Computed values

Compound & Space group & Method & Bulk modulus B0 [GPa] \\
\hline
AlZnNi₄Zr₂ & #164 & DFT (r2SCAN) & 159 \\
W₄HfC₅ & #194 & DFT (r2SCAN) & 367 \\
Mn₃Mg₂O₈ & #166 & r2SCAN+U & 159 \\
Nb₃LiO₈ & #14 & DFT (r2SCAN) & 106 \\